r2SCAN+rVV10 predicts that an Ag(100)/ZnSnSb₂(100) junction has a shortest nearest-neighbour distance across the interface of 2.62 angstrom and an interfacial dipole shift of -0.173 eV. r2SCAN+rVV10 predicts that a Cr(110)/Sc₂Si₂O₇(010) junction has a shortest nearest-neighbour distance across the interface of 2.04 angstrom and an interfacial dipole shift of 1.84 eV. r2SCAN+rVV10 gives a GdAlO₃(100)/SiO₂(001) [P4₁2₁2] junction a shortest nearest-neighbour distance across the interface of 1.60 angstrom. r2SCAN+rVV10 gives a TiAl(101)/Tl₂PtCl₆(110) junction a shortest nearest-neighbour distance across the interface of 2.36 angstrom and an interfacial dipole shift of -1.01 eV. r2SCAN+rVV10 predicts that a Ti₂AlC(0001)/Cu₂HgSiS₄(010) junction has a shortest nearest-neighbour distance across the interface of 2.33 angstrom and an interfacial dipole shift of -0.07 eV. r2SCAN+rVV10 predicts that a trigonal SiO₂(101̄0)/Sr₃BiN(110) junction has a shortest nearest-neighbour distance across the interface of 1.67 angstrom and an interfacial dipole shift of 4.86 eV. r2SCAN+rVV10 gives a BiNbO₄(110)/cubic C(111) junction a shortest nearest-neighbour distance across the interface of 1.39 angstrom. r2SCAN+rVV10 predicts that P63/mmc Ho(10-10) on P3221 SiO2(10-10) has a shortest nearest-neighbour distance across the interface of 2.21 angstrom. r2SCAN+rVV10 predicts that a Nd(0001)/AlTaO₄(010) junction has a shortest nearest-neighbour distance across the interface of 2.43 angstrom and an interfacial dipole shift of 0.28 eV. r2SCAN+rVV10 gives a Ni₃P(110)/MgSb₂O₆(100) junction a shortest nearest-neighbour distance across the interface of 1.84 angstrom and an interfacial dipole shift of -1.89 eV. r2SCAN+rVV10 gives a VN(100)/hexagonal BN(0001) junction a shortest nearest-neighbour distance across the interface of 3.07 angstrom and an interfacial dipole shift of 0.42 eV. r2SCAN+rVV10 predicts that a GaP(100)/ZnSiAs₂(100) junction, fit 2 has a smallest atom-to-atom distance between the two slabs of 2.32 angstrom and a potential step due to the interface dipole of 0.37 eV.